1. rhombohedral K2HgPdF6 (R-3): r2SCAN net magnetisation per formula unit 0.00 μB
2. tetragonal Rb5K2Te3 (I4/mmm): r2SCAN+rVV10 total magnetic moment 0.00 μB per formula unit
3. cubic CoAsS (P2_13): r2SCAN+rVV10 total magnetic moment per formula unit 0.00 μB
4. tetragonal LuVBi2 (I4/mmm): r2SCAN+rVV10 net magnetic moment 0.00 μB/formula unit
5. rhombohedral Li2SiB3 (R-3m): r2SCAN total magnetic moment 0.00 μB per formula unit
6. tetragonal WVN2 (P4/mmm): PBEsol (remark: doubtful; another spin order may be lower) net moment 0.59 μB/formula unit
7. triclinic Th2PaPt4 (P1): r2SCAN net moment 0.00 μB/formula unit
8. Sr2Ni2ScO4Cl2F (Cmcm): r2SCAN+rVV10 magnetic moment per formula unit 0.00 μB
9. monoclinic Ag2BiO4 (P2/m): r2SCAN net magnetisation per formula unit 0.00 μB
10. rhombohedral Li8NpTe6 (R-3): r2SCAN+rVV10 magnetic moment per formula unit 0.00 μB
11. NaNiRuO4 (P-1): r2SCAN (remark: the magnetic order is undecided) total magnetic moment per formula unit 0.00 μB
12. tetragonal MgFeO2 (P4/mmm): rev-vdW-DF2 (remark: another spin order may be lower) net magnetic moment 3.97 μB per formula unit
13. orthorhombic Rb2O3(ClO4) (Amm2): HSE06 net magnetic moment 1.0 μB per formula unit
14. hexagonal Be3RhN3 (P6_3/mmc): r2SCAN total spin moment 0.00 μB per formula unit
15. 1T-NbTe2: r2SCAN+rVV10 (remark: the magnetic order is undecided) magnetic moment per formula unit 0.00 μB
16. Mn2RuInN (P4/mmm): HLE17 (remark: another spin order may be lower) magnetic moment 6.91 μB per formula unit
17. triclinic Co3NiSi4 (P1): r2SCAN net magnetisation per formula unit 0.00 μB
18. rhombohedral Cr5C2Se (R-3m): r2SCAN net magnetic moment 0.00 μB per formula unit
19. orthorhombic Li2MnFeF7 (Imm2): PBE+U total spin moment 0.00 μB per formula unit
20. MgCo5Al4 (C2/m): r2SCAN magnetic moment 0.00 μB/formula unit
21. monoclinic Cs2ScHfO3N (P2_1/m): r2SCAN+rVV10 total magnetic moment per formula unit 0.00 μB
22. tetragonal ZrTiCu2GeSi (I4mm): r2SCAN net magnetisation per formula unit 0.00 μB
23. orthorhombic EuSiO3 (Cmc2_1): r2SCAN (remark: the magnetic order is undecided) magnetic moment 7.0 μB/formula unit
24. Cu3Au-type VPt3: GAM (remark: doubtful) net moment per formula unit 1.22 μB
25. monoclinic GaAl2N3 (Cm): r2SCAN+rVV10 total magnetic moment 0.00 μB/formula unit
26. rhombohedral Y2Ni2S (R-3m): PBEsol (remark: the magnetic order is undecided) total spin moment 0.00 μB/formula unit
27. hexagonal Sr3Nb2CS4 (P6_3/mmc): r2SCAN magnetic moment per formula unit 0.00 μB
28. elpasolite K2LiInF6: r2SCAN total spin moment 0.00 μB/formula unit
29. orthorhombic Rb2CoBr4 (Pnma): r2SCAN+U+rVV10 net magnetisation per formula unit 0.00 μB
30. orthorhombic CoCuO4 (Cmmm): PBEsol+SOC (remark: another spin order may be lower) total magnetic moment per formula unit 2.02 μB
31. Au7Co (Fm-3m): r2SCAN (remark: not the ground state) total spin moment 2.10 μB per formula unit
32. monoclinic Cu2HgSiTe2Se2 (C2): r2SCAN+rVV10 total magnetic moment 0.00 μB per formula unit